| crystal | symmetry | method | remark | result |
|---|---|---|---|---|
| orthorhombic VRb$_2$Cl$_3$F | Immm | SCAN+rVV10 | not the ground state | net magnetic moment μ 0.43 μ_B/atom |
| rhombohedral Y$_2$C(0001) deposited on hexagonal NbSe$_2$(0001) | - | r²SCAN+rVV10 | - | work per unit area to separate the interface into two free surfaces 2.88 J m-2; shortest nearest-neighbour distance across the interface 2.73 Å; work function of Y$_2$C minus that of NbSe$_2$ -1.78 eV |
| triclinic C$_{18}$H$_{20}$N$_2$NiO$_4$ | P-1 | r²SCAN+rVV10 | - | 24 component of the elastic stiffness tensor in Voigt notation 0.1 GPa; 25 component of the elastic stiffness tensor in Voigt notation -2.4 GPa; 26 component of the elastic stiffness tensor in Voigt notation -0.2 GPa; 34 component of the elastic stiffness tensor in Voigt notation 5.8 GPa; 35 component of the elastic stiffness tensor in Voigt notation 1.8 GPa; 36 component of the elastic stiffness tensor in Voigt notation -0.9 GPa |
| Cd3V2O8 | Cmce | DFT (r2SCAN) | - | calculated minimum direct band gap 3.33 eV |